1. Si(110)–Ti5Sn3 interface: r2SCAN meta-GGA interfacial energy γ -0.21 J/m^2
2. cubic TlRbSe in F-43m, no. 216: BEEF-vdW volume per atom 42.4 Å3/atom
3. tetragonal Zr2PdAu in P4/mmm, no. 123: r2SCAN meta-GGA reflectivity for light of wavelength 450 nm 43 %, reflectivity for light of wavelength 550 nm 59 %, reflectivity for light of wavelength 633 nm 72 %, reflectivity for light of wavelength 650 nm 73 %
4. ZrRuC in P-62m: r2SCAN meta-GGA average QTAIM atomic volume of Zr 11.7 Å3, average QTAIM atomic volume of Ru 15.0 Å3, average QTAIM atomic volume of C 11.2 Å3
5. BaAg2PdF6 in C2/m, F vacancy, site 4e at 0.25 0.25 0: HSE06 hybrid DFT trap level E_t − E_v (+/0) 2.42 eV, trap depth E_c − E_t (+/0) 0.87 eV
6. trigonal RuTi3Ni4Ge4 in P3m1, no. 156: DFT (PBEsol) ρ 8.033 g/cm³, average distance from each atom to its closest neighbor 2.508 angstrom, cell length a 4.179 angstrom, lattice parameter c 10.53 angstrom, average distance from the Ti site to its first coordination shell 2.724 angstrom
7. rhombohedral InNbO3 in R-3, no. 148: r2SCAN meta-GGA formation energy from the elements -2.29 eV/atom
8. orthorhombic ordered ZrAsSe0.5S0.5 in Imm2, no. 44: r2SCAN meta-GGA Zr 4d orbital occupancy per atom 2.9, As 4s orbital occupancy per atom 1.6, As 4s-band center vs. E_F (occupied states) -10.77 eV, As 4p orbital occupancy per atom 3.5, As 4p-band center vs. E_F (occupied states) -2.86 eV, Se 4p orbital occupancy per atom 4.5